Computed values

At the LDA level, monoclinic Rb₂LaYTe₄ (space group P2/m) shows a cell volume (8 atoms) of 289.5 Å³ and a volume per atom of 36.19 Å³.
At the PBEsol level, orthorhombic Ga₃Se₂S (space group Immm) shows a unit cell volume (Z = 2) of 230.6 Å³ and a volume per atom of 19.21 Å³.
At the r²SCAN level, monoclinic Ga₂SiN₃ (space group Cm) shows a conventional cell volume of 260.6 Å³ and a number of formula units Z of 4.
At the PBE+D3 level, monoclinic CuC₅N₃H₄S (space group P2₁) shows a volume of the unit cell (Z = 2) of 322.8 Å³.
At the SevenNet-0 (machine-learned potential) level, AlLa3Y2 (space group P4/mmm) shows a conventional cell volume (6 atoms) of 195.4 Å³.
According to SevenNet-0 (machine-learned potential), orthorhombic Cu₂MnSiSe₄ (space group Fmm2) has a unit-cell volume (Z = 4) of 706.7 Å³ and a volume per atom of 22.09 Å³.
According to PBEsol, orthorhombic MgZn₃O₄ (space group Pmc2₁) has a cell volume V of 189.7 Å³ and a number of formula units Z of 2.
At the SevenNet-l3i5 (machine-learned potential) level, Hf3CoPt2Ge3 (space group Amm2) shows a cell volume of 296.0 Å³ and a number of atoms in the cell of 18.
According to r²SCAN, monoclinic AgAu₃Ge (space group C2/c) has a cell volume (Z = 4) of 353.5 Å³.
At the PET-OMAD-S (machine-learned potential) level, CrSi2-type TaGe₂ shows a volume of the unit cell (9 atoms) of 142.2 Å³.
At the PBE level, w-BAs shows a unit-cell volume of 55.91 Å³, a number of atoms in the cell of 4 and a volume per atom of 13.98 Å³.
According to PET-OMAD-S (machine-learned potential), cuprite (Cu₂O) has a volume of the conventional unit cell (Z = 2) of 75.40 Å³.
According to MS2, CdSe (space group Fm-3m) has a unit-cell volume (Z = 4) of 181.8 Å³.
According to PBEsol, triclinic ordered CsBeBr₁.₅Cl₁.₅ (space group P1) has a cell volume V of 309.6 Å³ and a number of atoms in the cell of 10.
At the vdW-DF3-opt1 level, pyrite-type SiO2 (space group Pa-3) shows a cell volume V (Z = 4) of 89.17 Å³.
At the optB86b-vdW level, B2 RuAl (space group Pm-3m) shows a unit cell volume (Z = 1) of 26.76 Å³.
According to r²SCAN, orthorhombic CaZnSnAs₂ (space group Cmc2₁) has a conventional cell volume (Z = 4) of 493.8 Å³ and a volume per atom of 24.69 Å³.
At the HSE06 level, orthorhombic LiCaAs (space group Pnma) shows a unit cell volume (12 atoms) of 246.1 Å³.
According to HSEsol, monoclinic ZrS₃ (space group P2₁/m) has a cell volume V of 166.5 Å³, a number of formula units Z of 2 and a volume per atom of 20.81 Å³.
According to PBEsol, rhombohedral Fe₄CoSn₂ (space group R3̄m) has a cell volume (hexagonal axes, Z = 3) of 281.6 Å³.
At the PET-OMat-S (machine-learned potential) level, tetragonal LiCu₄PBi₂ (space group P4/mmm) shows a unit cell volume (Z = 1) of 174.4 Å³ and a volume per atom of 21.80 Å³.
At the r²SCAN level, cubic TmHf₃O₃N₃ (space group I2₁3) shows a conventional cell volume of 1042 Å³, a number of atoms in the cell of 80 and a volume per atom of 13.02 Å³.
According to PET-OMAD-S+D3(BJ) (machine-learned potential), tetragonal MgScSe₂I (space group I4̄m2) has a unit-cell volume (Z = 2) of 277.2 Å³.
According to r²SCAN, tetragonal Ti₂Sb (space group I4/mmm) has a unit cell volume of 227.4 Å³, a number of atoms in the cell of 12 and a volume per atom of 18.95 Å³.
At the SevenNet-0 (machine-learned potential) level, orthorhombic Ag₂Cu₂Pd (space group Amm2) shows a unit-cell volume (Z = 4) of 299.6 Å³ and a volume per atom of 14.98 Å³.
According to r²SCAN, tetragonal Mg₄PdAl (space group I422) has a volume of the unit cell (12 atoms) of 234.6 Å³.
According to r²SCAN, monoclinic B₅P₂AsBi₂ (space group C2) has a cell volume V of 301.6 Å³ and a number of formula units Z of 2.
According to PET-OMat-S+D3(BJ) (machine-learned potential), orthorhombic In₂AlN₃ (space group Cmc2₁) has a volume of the unit cell of 328.4 Å³, a number of formula units Z of 4 and a volume per atom of 13.68 Å³.
According to RPBE, tetragonal Mg₅Se₂Te₃ (space group I4̄m2) has a cell volume V of 657.4 Å³, a number of formula units Z of 2 and a volume per atom of 32.87 Å³.
According to MACE-MPA-0 (machine-learned potential), tetragonal TaNi₆Cd (space group P4/mmm) has a volume of the unit cell of 101.5 Å³ and a number of atoms in the cell of 8.
At the LDA level, rock-salt AgCl shows a volume of the unit cell (8 atoms) of 155.0 Å³ and a volume per atom of 19.37 Å³.
According to r²SCAN, tetragonal CaHfPt₂ (space group P4/mmm) has a unit cell volume (Z = 1) of 79.90 Å³.